Calculated properties

| Formula | Symmetry | System | Method | Remark | Result |
|---|---|---|---|---|---|
| Ag₂BeGeSe₄ | No. 82 | Ag-site vacancy, on the 2a site, fractional coordinates 0, 0, 0 | DFT-HSE06 | - | (0/-1) level relative to the valence band maximum 0.06 eV; (0/-1) level's depth below the conduction band minimum 1.64 eV |
| BiAl₂S₄ | No. 126 | Br dopant on a S site | DD-RSH-CAM | further charges may be stable | (+1/-1) level relative to the valence band maximum 2.81 eV; (+1/-1) level's depth below the conduction band minimum 1.02 eV |